Computed values

CaLa2AlO (P4/mmm) | r²SCAN (remark: metallic, and in good metals electrons carry most of the heat) | electronic part of the thermal conductivity at 300 K derived from the electrical resistivity via the W–F law: 19 W m⁻¹ K⁻¹ | B/G: 1.59 | compressional wave velocity: 4.96 km/s | vt: 2.90 km/s | vm: 3.22 km/s | θD: 330 K | minimal lattice thermal conductivity (k_min): 0.71 W m⁻¹ K⁻¹
barium nickel gold arsenide (Ba2NiAuAs2) (P-6m2) | r2SCAN+rVV10 (remark: metallic, and in good metals electrons carry most of the heat) | charge-carrier thermal conductivity LσT at 300 K calculated with r²SCAN: 24 W m⁻¹ K⁻¹ | B/G: 2.00 | compressional wave velocity: 3.83 km/s | vt: 2.10 km/s | vm: 2.34 km/s | θD: 237 K | minimal lattice thermal conductivity (k_min): 0.52 W m⁻¹ K⁻¹